With r²SCAN, we obtain for CaFe2O4-type SrIn2O4 a strongest Raman line of 529 cm-1, a strongest Raman line percent of area of 30, a strongest Raman line efficiency of 58 ×10⁻⁹ per cm per sr, a total Raman efficiency of 190 ×10⁻⁹ per cm per sr and a mean electronic permittivity of 4.18.
Calculations on K2SiP2 (Ibam) with r²SCAN+rVV10 and r²SCAN yield a strongest Raman line of 164 cm-1, a strongest Raman line percent of area of 32, a strongest Raman line efficiency of 430 ×10⁻⁹ per cm per sr, a total Raman efficiency of 1400 ×10⁻⁹ per cm per sr and a mean electronic permittivity of 5.03.
Calculations on Ca3MoN4 (Pmn21) with r²SCAN yield a strongest Raman line of 850 cm-1, a strongest Raman line percent of area of 18, a strongest Raman line efficiency of 220 ×10⁻⁹ per cm per sr, a total Raman efficiency of 1200 ×10⁻⁹ per cm per sr and a mean electronic permittivity of 4.97.
Calculations on Mg4P6N12Se (I-43m) with r²SCAN yield a strongest Raman line of 706 cm-1, a strongest Raman line percent of area of 60, a strongest Raman line efficiency of 61 ×10⁻⁹ per cm per sr, a total Raman efficiency of 100 ×10⁻⁹ per cm per sr and a mean electronic permittivity of 3.75.
Calculations on BaY2Se4 (Pnma) with r²SCAN+rVV10 and r²SCAN yield a strongest Raman line of 178 cm-1, a strongest Raman line percent of area of 17, a strongest Raman line efficiency of 150 ×10⁻⁹ per cm per sr, a total Raman efficiency of 900 ×10⁻⁹ per cm per sr and a mean electronic permittivity of 6.17.
With r²SCAN, we obtain for Lu2WO6 (P2/c) a strongest Raman line of 840 cm-1, a strongest Raman line percent of area of 43, a strongest Raman line efficiency of 470 ×10⁻⁹ per cm per sr, a total Raman efficiency of 1100 ×10⁻⁹ per cm per sr and a mean electronic permittivity of 4.66.
Calculations on Ag5(BF4)F4 (I-4) with r²SCAN yield a strongest Raman line of 212 cm-1, a strongest Raman line percent of area of 25, a strongest Raman line efficiency of 38 ×10⁻⁹ per cm per sr, a total Raman efficiency of 160 ×10⁻⁹ per cm per sr and a mean electronic permittivity of 3.05.
With r²SCAN, we obtain for AgHg2AlS4 (I-42m) a strongest Raman line of 130 cm-1, a strongest Raman line percent of area of 34, a strongest Raman line efficiency of 3000 ×10⁻⁹ per cm per sr, a total Raman efficiency of 9100 ×10⁻⁹ per cm per sr and a mean electronic permittivity of 6.97.
With r²SCAN, we obtain for ZrAsO4 (Cm) a strongest Raman line of 222 cm-1, a strongest Raman line percent of area of 11, a strongest Raman line efficiency of 74 ×10⁻⁹ per cm per sr, a total Raman efficiency of 650 ×10⁻⁹ per cm per sr and a mean electronic permittivity of 3.69.
Calculations on Ag2CuPS4 (I-4) with r²SCAN yield a strongest Raman line of 388 cm-1, a strongest Raman line percent of area of 47, a strongest Raman line efficiency of 7800 ×10⁻⁹ per cm per sr, a total Raman efficiency of 16000 ×10⁻⁹ per cm per sr and a mean electronic permittivity of 7.34.
With r²SCAN+rVV10 and r²SCAN, we obtain for AgMg2InTe4 (I-42m) a strongest Raman line of 132 cm-1, a strongest Raman line percent of area of 33, a strongest Raman line efficiency of 2400 ×10⁻⁹ per cm per sr, a total Raman efficiency of 7200 ×10⁻⁹ per cm per sr and a mean electronic permittivity of 6.67.
With r²SCAN+rVV10 and r²SCAN, we obtain for AuCN (P6mm) a strongest Raman line of 2273 cm-1, a strongest Raman line percent of area of 89, a strongest Raman line efficiency of 3000 ×10⁻⁹ per cm per sr, a total Raman efficiency of 3400 ×10⁻⁹ per cm per sr and a mean electronic permittivity of 6.27.